Computed values

* stannite-type CuInMn₂Se₄: GGA-PBE cell volume (Z = 2) 397.8 Å³